Calculated properties

| compound | symmetry | case | theory | remark | result |
|---|---|---|---|---|---|
| SrCa3Po4 | Pm-3m | +1% biaxial strain in the (110) plane | GGA-PBEsol | - | onset of strong absorption (10 per μm) 2.282 eV; reflectance at 589 nm 32.60 %; refractive index at 589 nm 3.638; extinction coefficient at 589 nm 0.284; refractive index at 193 nm 1.052; extinction coefficient at 193 nm 2.134 |
| Na2TbTmSe4 | P2/m | - | r²SCAN+rVV10 | 4f levels left out | energy above hull 1 meV/atom; density 5.77 g/cm³ |
| Y3RuIn2 | Cmmm | 99Ru Mössbauer spectrum | r²SCAN | - | isomer shift against Ru metal (Ru) -0.14 mm/s; quadrupole coupling (Ru) -0.08 mm/s; field gradient Vzz (Ru) -1.05 ×10²¹ V/m²; field gradient's asymmetry (Ru) 0.53 |
| Rb2NpPuBr8 | P-1 | - | r²SCAN+rVV10 shifted to the HSE06 gap | - | refractive index at 589 nm (at 21° from a) 1.72; refractive index at 589 nm (at 36° from b) 1.79; refractive index at 589 nm (at 11° from c) 1.83 |
| LuFe2B2 | I4/mmm | - | r²SCAN | - | site moments (Lu) -0.06 μB; site moments (Fe) 1.88 μB; site moments (B) -0.12 μB |
| BaCuPu2N4 | Cmcm | - | r²SCAN | - | field gradient Vzz (Ba) 10.1 ×10²¹ V/m²; field gradient's asymmetry (Ba) 0.76; quadrupole coupling size (Ba) 57.4 MHz; highest NQR line (Ba) 31.3 MHz; field gradient Vzz (Cu) 1.14 ×10²¹ V/m²; field gradient's asymmetry (Cu) 0.89 |
| WMoTe3Se | P-6m2 | - | r²SCAN+rVV10 | - | elastic constant (C11) 149 GPa; elastic constant (C12) 32.3 GPa; elastic constant (C13) 11.3 GPa; elastic constant (C33) 45.2 GPa; elastic constant (C44) 17.5 GPa |
| amorphous Pb50Zr50 oxide | - | - | r²SCAN+rVV10 | a learned potential made the glass | density 6.82 g/cm³ |